Ba6PdAu2 (Pnnm)
functional: r2SCAN
Ba–Pd nearest-neighbor distance: 3.17 Å
Ba–Au nearest-neighbor distance: 3.29 Å

rhombohedral Ca2NiPd3 (#166)
functional: r2SCAN
Ni–Pd nearest-neighbor distance: 2.61 Å
Ca–Pd nearest-neighbor distance: 3.02 Å

orthorhombic Sr3Al3Si2 (#63)
functional: r2SCAN
Al–Si nearest-neighbor distance: 2.50 Å
Sr–Al nearest-neighbor distance: 3.23 Å
Sr–Si nearest-neighbor distance: 3.26 Å

monoclinic Ca8AgIn2 (#12)
functional: r2SCAN
Ca–Ag nearest-neighbor distance: 3.18 Å
Ca–In nearest-neighbor distance: 3.21 Å

tetragonal Sr2Pd4AgGa3 (#115)
functional: r2SCAN
Pd–Ga nearest-neighbor distance: 2.48 Å
Pd–Ag nearest-neighbor distance: 2.67 Å
Sr–Pd nearest-neighbor distance: 3.32 Å

monoclinic Na3NdTm2Se6 (#12)
functional: r2SCAN+rVV10
Tm–Se nearest-neighbor distance: 2.83 Å
Nd–Se nearest-neighbor distance: 2.93 Å
Na–Se nearest-neighbor distance: 2.94 Å

triclinic CsAg2MnBr8 (#2)
functional: r2SCAN+U+rVV10
Ag–Br nearest-neighbor distance: 2.56 Å
Mn–Br nearest-neighbor distance: 2.65 Å
dNN(Br–Br): 2.73 Å
Cs–Br nearest-neighbor distance: 3.68 Å

rhombohedral K3Y3HfSe8 (#166)
functional: r2SCAN+rVV10
Hf–Se nearest-neighbor distance: 2.71 Å
Y–Se nearest-neighbor distance: 2.85 Å
K–Se nearest-neighbor distance: 3.25 Å

CsCl-type CsAu (Pm-3m)
functional: r2SCAN
Cs–Au nearest-neighbor distance: 3.70 Å

wolframite-type scandium tantalate (#13)
functional: r2SCAN
Ta–O nearest-neighbor distance: 1.89 Å
Sc–O nearest-neighbor distance: 2.08 Å

monoclinic Ag4Cu2F9 (#15)
functional: r2SCAN
Cu–F nearest-neighbor distance: 1.87 Å
Ag–F nearest-neighbor distance: 2.30 Å

cubic K4ScPu3O12 (#229)
functional: r2SCAN
Pu–O nearest-neighbor distance: 2.03 Å
Sc–O nearest-neighbor distance: 2.17 Å
K–O nearest-neighbor distance: 2.97 Å

tetragonal SmAg2Ge2 (#139)
functional: r2SCAN
dNN(Ge–Ge): 2.41 Å
Ag–Ge nearest-neighbor distance: 2.64 Å
Sm–Ge nearest-neighbor distance: 3.23 Å

orthorhombic Lu3Ni2Ge3 (#63)
functional: r2SCAN
Ni–Ge nearest-neighbor distance: 2.37 Å
Lu–Ge nearest-neighbor distance: 2.90 Å
Lu–Ni nearest-neighbor distance: 2.90 Å

monoclinic molybdenum sesquisulfide (#11)
functional: r2SCAN
Mo–S nearest-neighbor distance: 2.32 Å

orthorhombic NiTi6N4 (#63)
functional: r2SCAN
Ti–N nearest-neighbor distance: 2.03 Å
Ni–Ti nearest-neighbor distance: 2.42 Å

Zr3RhAl3 (Cmcm)
functional: r2SCAN
Rh–Al nearest-neighbor distance: 2.44 Å
dNN(Al–Al): 2.57 Å
Zr–Al nearest-neighbor distance: 2.86 Å

monoclinic FeCoSb4 (#10)
functional: r2SCAN
Fe–Sb nearest-neighbor distance: 2.55 Å
Co–Sb nearest-neighbor distance: 2.58 Å

tetragonal SrGa2Al2 (#139)
functional: r2SCAN
dNN(Al–Al): 2.61 Å
Ga–Al nearest-neighbor distance: 2.64 Å
Sr–Al nearest-neighbor distance: 3.43 Å

Ca2MgNpN4 (I4/mmm)
functional: r2SCAN
Np–N nearest-neighbor distance: 1.99 Å
Mg–N nearest-neighbor distance: 2.33 Å
Ca–N nearest-neighbor distance: 2.39 Å

epsilon-FeSi-type nickel monosilicide
functional: r2SCAN
Ni–Si nearest-neighbor distance: 2.33 Å

cubic Ga4GeS4 (#205)
functional: r2SCAN
Ga–S nearest-neighbor distance: 2.31 Å
Ga–Ge nearest-neighbor distance: 2.44 Å

Y2Ni3CuP4 (P-4m2)
functional: r2SCAN
Ni–P nearest-neighbor distance: 2.25 Å
Cu–P nearest-neighbor distance: 2.35 Å
Y–P nearest-neighbor distance: 2.99 Å

Mg3Pt4Ga (I4/mmm)
functional: r2SCAN
Mg–Pt nearest-neighbor distance: 2.68 Å
Pt–Ga nearest-neighbor distance: 2.68 Å

tetragonal Ni9Zn2Ga (#123)
functional: r2SCAN
Ni–Ga nearest-neighbor distance: 2.50 Å
dNN(Ni–Ni): 2.50 Å
Ni–Zn nearest-neighbor distance: 2.50 Å

Fe3Al4 (I4/mmm)
functional: r2SCAN
dNN(Fe–Fe): 2.48 Å
Fe–Al nearest-neighbor distance: 2.49 Å

C6H6BrNO (P21/c)
functional: r2SCAN+rVV10
C–H nearest-neighbor distance: 1.08 Å
O–N nearest-neighbor distance: 1.29 Å
C–N nearest-neighbor distance: 1.36 Å
dNN(C–C): 1.38 Å
C–Br nearest-neighbor distance: 1.90 Å

cubic Rb2PuBr6 (#225)
functional: r2SCAN+rVV10
Pu–Br nearest-neighbor distance: 2.74 Å
Rb–Br nearest-neighbor distance: 3.81 Å

RuIr4Ga5 (P4/mmm)
functional: r2SCAN
Ru–Ga nearest-neighbor distance: 2.57 Å
Ir–Ga nearest-neighbor distance: 2.59 Å

orthorhombic Er2AlSi2 (#71)
functional: r2SCAN
dNN(Si–Si): 2.38 Å
Al–Si nearest-neighbor distance: 2.60 Å
Er–Si nearest-neighbor distance: 2.96 Å

cubic MgPd2Au (#225)
functional: r2SCAN
Mg–Pd nearest-neighbor distance: 2.75 Å
Pd–Au nearest-neighbor distance: 2.75 Å

orthorhombic CoSnSb (#31)
functional: r2SCAN
Co–Sb nearest-neighbor distance: 2.52 Å
Co–Sn nearest-neighbor distance: 2.60 Å